First-principles data

Ag₂HgSe₄Si (I4̄2m) by CAM-B3LYP → calculated lowest direct bandgap 3.450 eV
LiO₄RbS (F4̄3m) by SCAN0 → calculated lowest direct bandgap 7.781 eV
Be₅HgS₃Se₃ (P3m1) by DFT (PBEsol) → calculated lowest direct bandgap 1.318 eV
Mg₃S₅Se₂Zn₄ (R3m), +3.6% shear strain between [0001] and [11-20] by r2SCAN meta-GGA → calculated lowest direct bandgap 2.440 eV